{"compound": "MnNiO2F2", "space_group": "P2/c", "method": "r2SCAN+U", "mean phonon frequency (Ni) [cm-1]": 229, "mean phonon frequency (Mn) [cm-1]": 346, "mean phonon frequency (O) [cm-1]": 500, "mean phonon frequency (F) [cm-1]": 320}
{"compound": "NbCu3Te2Se2", "space_group": "Cmm2", "system": "evaluated at temperature T = 600 K", "method": "r2SCAN+rVV10", "frequency below which heat is carried (50%) [cm-1]": 35, "frequency below which heat is carried (90%) [cm-1]": 66}
{"compound": "Y2Ge3", "space_group": "Immm", "method": "r2SCAN meta-GGA", "volume [Å³ per atom]": 21.8}
{"compound": "CrMnNi4Sn2", "space_group": "R-3m", "method": "r2SCAN meta-GGA", "quadrupole coupling size (Mn) [MHz]": 1.13, "highest NQR line (Mn) [MHz]": 0.338, "field gradient Vzz (Sn) [×10²¹ V/m²]": 0.15, "field gradient's asymmetry (Sn)": 0.00}